First-principles data

When LiAgMnI4 (I-4) is calculated with r²SCAN+U+rVV10, the site moments (Mn) is 4.53 μB.

When Sr2Zn7Ga (P-4m2) is calculated with r2SCAN, the resistivity times mean free path along worst axis is 20.7 ×10⁻¹⁶ Ω m².

We ran r2SCAN on Sc3CoSb2 (Pnma) and found that its nearest neighbours (Co–Sb) is 2.55 Å, its nearest neighbours (Sc–Co) is 2.61 Å and its nearest neighbours (Sc–Sb) is 2.90 Å.

When the (001) surface plane of Bi4Au2O9 (P-42_1c) is calculated with r2SCAN, the surface energy is 0.4 J/m2.

We ran r2SCAN on MnNiRhGe (I-4m2) and found that its quadrupole coupling size (Ni) is 3.25 MHz, its highest NQR line (Ni) is 1.63 MHz, its field gradient Vzz (Rh) is 0.86 ×10²¹ V/m², its field gradient's asymmetry (Rh) is 0.00, its field gradient Vzz (Ge) is -0.28 ×10²¹ V/m² and its field gradient's asymmetry (Ge) is 0.00.

We ran r2SCAN on ordered Sc0.5Al0.5N (Pmc2_1) and found that its mean Bader basin volume (Sc) is 9.5 Å³, its mean Bader basin volume (Al) is 4.0 Å³ and its mean Bader basin volume (N) is 17.5 Å³.

When Zr6NiSb2 (P-62m) is calculated with r2SCAN (remark: metallic, and in good metals electrons carry most of the heat), the bulk over shear modulus is 1.81, the longitudinal sound speed is 5.36 km/s, the transverse sound speed is 3.02 km/s, the mean sound speed is 3.36 km/s, the Debye temperature is 361 K and the minimum lattice thermal conductivity is 0.82 W/(m K).

We ran r²SCAN+rVV10 and PBEsol+U on MnGa2Te3S (P1) (remark: signs depend on the cell's orientation) and found that its piezoelectric stress coefficient (e11) is 0.05 C/m², its piezoelectric stress coefficient (e12) is 0.01 C/m², its piezoelectric stress coefficient (e13) is 0.03 C/m², its piezoelectric stress coefficient (e14) is 0.03 C/m², its piezoelectric stress coefficient (e15) is 0.04 C/m² and its piezoelectric stress coefficient (e16) is -0.02 C/m².

When La3Cu2Au (P-3m1) is calculated with r2SCAN, the bulk modulus is 61 GPa.

When MgZrZn4 (P6/mmm) is calculated with r2SCAN, the bulk modulus is 80 GPa.

We ran r²SCAN+rVV10 on HgCdI2 (R3m) and found that its electron density of states mass is 0.94 m_e, its effective density of conduction states at 300 K is 2.3e+19 per cm³, its distance to the next conduction band is 1.49 eV, its hole mass is 1.4 m_e, its hole density of states mass is 7.5 m_e and its effective density of valence states at 300 K is 5.2e+20 per cm³.

We ran r2SCAN on the (100) surface of ZrMo4 (I4/m) (3.6 Å film) and found that its mean distance to the nearest neighbour is 2.458 Å, its distance between the film's outermost nuclei is 1.956 Å and its shortest distance between two atoms is 2.396 Å.